compound & space group & theory & result \\
\hline
Sc6Mg2N & Fm-3m & r²SCAN & volume of the conventional unit cell 762.5 Å³; number of formula units Z 4 \\
Rb3NiF5 & P4/mmm & r2SCAN+U & volume of the conventional unit cell (Z = 1) 159.9 Å³ \\
PtCu2Zn5 & I4/mmm & r²SCAN & volume of the conventional unit cell 211.4 Å³; number of atoms in the cell 16 \\
Rh4GeSb3 & Pm & r²SCAN & volume of the conventional unit cell 142.3 Å³; number of formula units Z 1; volume per atom 17.79 Å³ \\
Ba2IrAl & R3m & PBEsol & volume of the conventional unit cell (hexagonal axes) 421.9 Å³; number of atoms in the cell 12 \\
PdCu2O4 & I41/a & PBEsol & volume of the conventional unit cell 287.1 Å³; number of formula units Z 4; volume per atom 10.25 Å³ \\
LiPd2Sn & Fm-3m & optB88-vdW & volume of the conventional unit cell (16 atoms) 255.3 Å³ \\
NaZnScF6 & P42nm & r²SCAN & volume of the conventional unit cell 229.7 Å³; number of atoms in the cell 18 \\